First-principles data

With DFT (r2SCAN), we obtain for tetragonal Ag2MgSnS4 [P-42m] an electronic permittivity of 5.96, an ionic permittivity of 2.50, a refractive index of 2.44, a birefringence of 0.132, a reflectance below the gap of 0.176 and an electronic polarisability of 28.4 Å³ per formula unit.